DFT results

| crystal | space group | functional | remark | unit cell volume [Å³] | number of atoms in the cell | volume per atom [Å³] |
|---|---|---|---|---|---|---|
| Ag-Cu-Al compound Ag₂Cu₃Al₅ | C2/m | EAM (force field) | doubtful: it relaxed to a cell whose proportions differ from the given one's by over 8% | 333.5 | 20 | 16.67 |